crystal & symmetry & functional & result \\
\hline
La2NTe & P4/nmm & r2SCAN+rVV10 & bare Drude plasma energy 3.63 eV; lowest of the three principal unscreened plasma energies 1.49 eV; ħω of the lowest plasmon 12.00 eV; solar absorptance of an opaque sample 66 %; visible light transmittance of a 10 nm film 77 %; width of the photon-energy range with hyperbolic dispersion 0.54 eV \\
cubic LaYAuGa & F4̄3m, No. 216 & r²SCAN & bare Drude plasma energy 3.25 eV; ħω of the lowest plasmon 12.20 eV; solar absorptance of an opaque sample 41 %; visible light transmittance of a 10 nm film 24 %; mean imaginary part of the interband dielectric function from 800 to 2500 nm 39 \\
MgCo2Ga2 & P4/mbm & r²SCAN & bare Drude plasma energy 2.12 eV; lowest of the three principal unscreened plasma energies 2.03 eV; ħω of the lowest plasmon 14.59 eV; solar absorptance of an opaque sample 46 %; visible light transmittance of a 10 nm film 24 %; width of the photon-energy range with hyperbolic dispersion 0.00 eV \\
tetragonal BaScPd & P4/nmm, No. 129 & r²SCAN & bare Drude plasma energy 2.60 eV; lowest of the three principal unscreened plasma energies 1.69 eV; ħω of the lowest plasmon 8.87 eV; −ε′/ε″ (633 nm) 0.57; solar absorptance of an opaque sample 47 %; visible light transmittance of a 10 nm film 50 % \\
monoclinic Zr₄In₅Ga₂ & P2/m, No. 10 & r²SCAN & bare Drude plasma energy 2.44 eV; lowest of the three principal unscreened plasma energies 1.68 eV; ħω of the lowest plasmon 14.34 eV; solar absorptance of an opaque sample 45 %; visible light transmittance of a 10 nm film 19 %; width of the photon-energy range with hyperbolic dispersion 0.00 eV \\
cubic MgTiCo₄ & F4̄3m, No. 216 & r²SCAN & bare Drude plasma energy 4.12 eV; ħω of the lowest plasmon 12.26 eV; −ε′/ε″ (633 nm) 0.30; solar absorptance of an opaque sample 35 %; visible light transmittance of a 10 nm film 21 %; mean imaginary part of the interband dielectric function from 800 to 2500 nm 57 \\
rhombohedral La₈As₃NTe₄ & R3̄m, No. 166 & r2SCAN+rVV10 & bare Drude plasma energy 2.64 eV; lowest of the three principal unscreened plasma energies 2.07 eV; ħω of the lowest plasmon 10.56 eV; solar absorptance of an opaque sample 67 %; visible light transmittance of a 10 nm film 59 %; width of the photon-energy range with hyperbolic dispersion 0.00 eV \\
orthorhombic CaLa₄Sb₅ & Immm, No. 71 & r2SCAN+rVV10 & bare Drude plasma energy 2.21 eV; lowest of the three principal unscreened plasma energies 1.84 eV; ħω of the lowest plasmon 9.64 eV; solar absorptance of an opaque sample 64 %; visible light transmittance of a 10 nm film 50 %; width of the photon-energy range with hyperbolic dispersion 0.00 eV \\
trigonal LaYPd₂Ga₂ & P3̄m1, No. 164 & r²SCAN & bare Drude plasma energy 4.21 eV; lowest of the three principal unscreened plasma energies 3.98 eV; ħω of the lowest plasmon 12.53 eV; −ε′/ε″ (633 nm) 0.48; solar absorptance of an opaque sample 40 %; visible light transmittance of a 10 nm film 43 % \\
Ta2Ni3B2 & Cmmm & r²SCAN & bare Drude plasma energy 3.42 eV; lowest of the three principal unscreened plasma energies 1.91 eV; ħω of the lowest plasmon 20.62 eV; −ε′/ε″ (633 nm) 0.06; solar absorptance of an opaque sample 40 %; visible light transmittance of a 10 nm film 21 % \\
tetragonal Ta₄NiP & I422, No. 97 & r²SCAN & bare Drude plasma energy 3.32 eV; lowest of the three principal unscreened plasma energies 2.65 eV; ħω of the lowest plasmon 21.45 eV; solar absorptance of an opaque sample 44 %; visible light transmittance of a 10 nm film 22 %; width of the photon-energy range with hyperbolic dispersion 0.00 eV \\
tetragonal Ti₄RhCu & P4/mmm, No. 123 & r²SCAN & bare Drude plasma energy 3.35 eV; lowest of the three principal unscreened plasma energies 2.14 eV; ħω of the lowest plasmon 11.43 eV; solar absorptance of an opaque sample 40 %; visible light transmittance of a 10 nm film 16 %; width of the photon-energy range with hyperbolic dispersion 0.00 eV \\
tetragonal CaRh₂Al₂ & P4/nmm, No. 129 & r²SCAN & bare Drude plasma energy 3.84 eV; lowest of the three principal unscreened plasma energies 2.65 eV; ħω of the lowest plasmon 13.81 eV; −ε′/ε″ (633 nm) 0.46; solar absorptance of an opaque sample 35 %; visible light transmittance of a 10 nm film 27 % \\
tetragonal SrRuGa & P4/nmm, No. 129 & r²SCAN & bare Drude plasma energy 3.15 eV; lowest of the three principal unscreened plasma energies 2.39 eV; ħω of the lowest plasmon 11.82 eV; interband absorption onset energy 0.32 eV; solar absorptance of an opaque sample 57 %; visible light transmittance of a 10 nm film 31 % \\
orthorhombic Zr₂IrAu & Amm2, No. 38 & r²SCAN & bare Drude plasma energy 3.46 eV; lowest of the three principal unscreened plasma energies 3.15 eV; ħω of the lowest plasmon 13.61 eV; solar absorptance of an opaque sample 43 %; visible light transmittance of a 10 nm film 26 %; width of the photon-energy range with hyperbolic dispersion 0.00 eV \\
orthorhombic MgNi₂Ir & Cmmm, No. 65 & r²SCAN & bare Drude plasma energy 5.31 eV; lowest of the three principal unscreened plasma energies 4.80 eV; ħω of the lowest plasmon 15.12 eV; −ε′/ε″ (633 nm) 0.54; solar absorptance of an opaque sample 32 %; visible light transmittance of a 10 nm film 25 % \\